DFT results

1. Ca2Rh3Ir (P63/mmc): r²SCAN spectral extent of optical hyperbolicity 0.00 eV, average interband dielectric loss factor ε″ over the 800–2500 nm band 43
2. Sc4Pt5 (P63/mcm): r²SCAN spectral extent of optical hyperbolicity 0.00 eV, average interband dielectric loss factor ε″ over the 800–2500 nm band 44
3. Sr2AuSn (P4/mmm): r²SCAN spectral extent of optical hyperbolicity 0.40 eV, average interband dielectric loss factor ε″ over the 800–2500 nm band 17
4. Mg4Ag4Ga3 (C2/m): r²SCAN spectral extent of optical hyperbolicity 0.00 eV, average interband dielectric loss factor ε″ over the 800–2500 nm band 53
5. Y2Pd3AuSi4 (P-4m2): r²SCAN spectral extent of optical hyperbolicity 0.00 eV, average interband dielectric loss factor ε″ over the 800–2500 nm band 25
6. Sc6TcTl2 (P-62m): r²SCAN spectral extent of optical hyperbolicity 0.00 eV, average interband dielectric loss factor ε″ over the 800–2500 nm band 36
7. La2Mg4IrAu (Amm2): r²SCAN spectral extent of optical hyperbolicity 0.00 eV, average interband dielectric loss factor ε″ over the 800–2500 nm band 34
8. MgAu2In (P2/m): r²SCAN spectral extent of optical hyperbolicity 0.00 eV, average interband dielectric loss factor ε″ over the 800–2500 nm band 47
9. Sr2Au4GeSi3 (P-4m2): r²SCAN spectral extent of optical hyperbolicity 0.00 eV, average interband dielectric loss factor ε″ over the 800–2500 nm band 29
10. Li2PdAuCd4 (P4/mmm): r²SCAN spectral extent of optical hyperbolicity 0.00 eV, average interband dielectric loss factor ε″ over the 800–2500 nm band 20
11. PdGa2 (Cmce): r²SCAN spectral extent of optical hyperbolicity 0.00 eV, average interband dielectric loss factor ε″ over the 800–2500 nm band 40
12. YZr8 (I4/mmm): r²SCAN spectral extent of optical hyperbolicity 0.00 eV, average interband dielectric loss factor ε″ over the 800–2500 nm band 35
13. Y4Ni2Zn5 (P2/m): r²SCAN spectral extent of optical hyperbolicity 0.00 eV, average interband dielectric loss factor ε″ over the 800–2500 nm band 41
14. VW2Mo (P4/mmm): r²SCAN spectral extent of optical hyperbolicity 0.00 eV, average interband dielectric loss factor ε″ over the 800–2500 nm band 39
15. VW4Mo2 (P-1): r²SCAN spectral extent of optical hyperbolicity 0.00 eV, average interband dielectric loss factor ε″ over the 800–2500 nm band 31
16. Sr3Cu2Ag4 (C2/m): r²SCAN spectral extent of optical hyperbolicity 0.00 eV, average interband dielectric loss factor ε″ over the 800–2500 nm band 18
17. Ca3Pd2Sb4 (C2/m): r2SCAN+rVV10 spectral extent of optical hyperbolicity 0.00 eV, average interband dielectric loss factor ε″ over the 800–2500 nm band 20
18. Pd2SnTe3 (P-3m1): r2SCAN+rVV10 spectral extent of optical hyperbolicity 0.00 eV, average interband dielectric loss factor ε″ over the 800–2500 nm band 50
19. YSc5Pt6 (Cmmm): r²SCAN spectral extent of optical hyperbolicity 0.00 eV, average interband dielectric loss factor ε″ over the 800–2500 nm band 10
20. Ca2Rh3As2 (C2/m): r²SCAN spectral extent of optical hyperbolicity 0.00 eV, average interband dielectric loss factor ε″ over the 800–2500 nm band 33
21. La3Cu3Au2 (Cmcm): r²SCAN spectral extent of optical hyperbolicity 0.00 eV, average interband dielectric loss factor ε″ over the 800–2500 nm band 50
22. Nb3Rh2Pt (P4/mmm): r²SCAN spectral extent of optical hyperbolicity 0.00 eV, average interband dielectric loss factor ε″ over the 800–2500 nm band 32
23. SrRhPb (C2/m): r²SCAN spectral extent of optical hyperbolicity 0.00 eV, average interband dielectric loss factor ε″ over the 800–2500 nm band 25
24. Mg4NiPt3 (I4/mmm): r²SCAN spectral extent of optical hyperbolicity 0.00 eV, average interband dielectric loss factor ε″ over the 800–2500 nm band 27
25. La2Zn7Ga (P-4m2): r²SCAN spectral extent of optical hyperbolicity 0.00 eV, average interband dielectric loss factor ε″ over the 800–2500 nm band 33
26. AgMgSn2Se4 (P2/m): r²SCAN spectral extent of optical hyperbolicity 0.00 eV, average interband dielectric loss factor ε″ over the 800–2500 nm band 7.0
27. Sc3PdAl2 (P4/mmm): r²SCAN spectral extent of optical hyperbolicity 0.00 eV, average interband dielectric loss factor ε″ over the 800–2500 nm band 31
28. BaTi8S16 (P-3m1): r2SCAN+rVV10 spectral extent of optical hyperbolicity 0.20 eV, average interband dielectric loss factor ε″ over the 800–2500 nm band 4.2
29. FeNi2 (Cmcm): r²SCAN spectral extent of optical hyperbolicity 0.00 eV, average interband dielectric loss factor ε″ over the 800–2500 nm band 27
30. Au2AlSn2 (Cmc21): r²SCAN spectral extent of optical hyperbolicity 0.00 eV, average interband dielectric loss factor ε″ over the 800–2500 nm band 44
31. BaAu4Al8Si (I4/mmm): r²SCAN spectral extent of optical hyperbolicity 0.00 eV, average interband dielectric loss factor ε″ over the 800–2500 nm band 39
32. LaYPd4Ga2 (P-6m2): r²SCAN spectral extent of optical hyperbolicity 0.00 eV, average interband dielectric loss factor ε″ over the 800–2500 nm band 28